Computed values

With HSE06+D3(BJ), we obtain for Hf3VSe6Te2 (space group Pm, No. 6) a magnetic moment of 0.14 μ_B/atom.